First-principles data

When CsAgSb2Cl8 (P-1, #2) is calculated with r2SCAN+rVV10, the mean Bader atomic volume of cesium is 36.9 Å3, the mean Bader atomic volume of silver is 23.9 Å3, the mean Bader atomic volume of antimony is 20.7 Å3 and the mean Bader atomic volume of chlorine is 30.7 Å3.
We ran r2SCAN on W2MnFe3 (P63/mmc, #194) and found that its mean Bader atomic volume of tungsten is 15.8 Å3, its mean Bader atomic volume of manganese is 10.5 Å3 and its mean Bader atomic volume of iron is 11.1 Å3.
When Zr2CuAu (Pmma, #51) is calculated with r2SCAN, the mean Bader atomic volume of zirconium is 17.1 Å3, the mean Bader atomic volume of copper is 16.9 Å3 and the mean Bader atomic volume of gold is 22.8 Å3.
We ran r2SCAN on Li2Rh (P6/mmm) and found that its mean Bader atomic volume of lithium is 3.5 Å3 and its mean Bader atomic volume of rhodium is 32.8 Å3.
When ZnMn3O(PO4)3 (P21/m) is calculated with r2SCAN+U, the mean Bader atomic volume of zinc is 11.4 Å3, the mean Bader atomic volume of manganese is 8.4 Å3, the mean Bader atomic volume of phosphorus is 2.8 Å3 and the mean Bader atomic volume of oxygen is 14.9 Å3.
We ran r2SCAN on NiAg2Au8 (C2/m, #12) and found that its mean Bader atomic volume of nickel is 11.6 Å3, its mean Bader atomic volume of silver is 15.3 Å3 and its mean Bader atomic volume of gold is 17.9 Å3.
We ran r2SCAN+rVV10 on C20H20F6O4PS8 (P-1, #2) and found that its mean Bader atomic volume of carbon is 8.9 Å3, its mean Bader atomic volume of hydrogen is 6.1 Å3, its mean Bader atomic volume of phosphorus is 2.2 Å3, its mean Bader atomic volume of oxygen is 13.9 Å3, its mean Bader atomic volume of sulfur is 23.1 Å3 and its mean Bader atomic volume of fluorine is 14.3 Å3.
When KSrCrCl6 (P-31c, #163) is calculated with r2SCAN+U+rVV10, the mean Bader atomic volume of potassium is 21.4 Å3, the mean Bader atomic volume of strontium is 19.3 Å3, the mean Bader atomic volume of chromium is 9.2 Å3 and the mean Bader atomic volume of chlorine is 33.7 Å3.
We ran r2SCAN on NaEuP3O9 (P-1, #2) and found that its mean Bader atomic volume of sodium is 8.5 Å3, its mean Bader atomic volume of europium is 18.2 Å3, its mean Bader atomic volume of phosphorus is 2.9 Å3 and its mean Bader atomic volume of oxygen is 16.5 Å3.
When Li4Tl3Pb (I4/mmm, #139) is calculated with r2SCAN, the mean Bader atomic volume of lithium is 4.0 Å3, the mean Bader atomic volume of thallium is 37.2 Å3 and the mean Bader atomic volume of lead is 40.7 Å3.
When CaLa2CrO6 (P-1, #2) is calculated with r2SCAN+U, the mean Bader atomic volume of calcium is 10.5 Å3, the mean Bader atomic volume of lanthanum is 18.6 Å3, the mean Bader atomic volume of chromium is 6.7 Å3 and the mean Bader atomic volume of oxygen is 12.9 Å3.
When Rb2TlInF6 (R-3, #148) is calculated with r2SCAN, the mean Bader atomic volume of rubidium is 27.4 Å3, the mean Bader atomic volume of thallium is 29.1 Å3, the mean Bader atomic volume of indium is 11.2 Å3 and the mean Bader atomic volume of fluorine is 17.2 Å3.
We ran r2SCAN on Ca2HfTaAs4 (P2/m, #10) and found that its mean Bader atomic volume of calcium is 13.5 Å3, its mean Bader atomic volume of hafnium is 14.2 Å3, its mean Bader atomic volume of tantalum is 15.4 Å3 and its mean Bader atomic volume of arsenic is 29.6 Å3.
We ran r2SCAN+U on MnVF5·2H2O (Imma) and found that its mean Bader atomic volume of manganese is 10.1 Å3, its mean Bader atomic volume of vanadium is 7.8 Å3, its mean Bader atomic volume of oxygen is 17.9 Å3, its mean Bader atomic volume of hydrogen is 1.8 Å3 and its mean Bader atomic volume of fluorine is 14.5 Å3.
We ran r2SCAN on Nb8W (I4/mmm) and found that its mean Bader atomic volume of niobium is 17.4 Å3 and its mean Bader atomic volume of tungsten is 20.6 Å3.
We ran r2SCAN on Zr4MnCu3 (P4/mmm, #123) and found that its mean Bader atomic volume of zirconium is 16.2 Å3, its mean Bader atomic volume of manganese is 20.0 Å3 and its mean Bader atomic volume of copper is 19.0 Å3.